First-principles data

WRu$_2$Ir (Ama2, no. 40) was studied in r²SCAN, where its cell volume V equals 226.4 Å³ and its number of atoms in the cell equals 16. Within GGA-PBE, IrSbS (Pmn21) is found to have a cell volume V (6 atoms) of 119.4 Å³.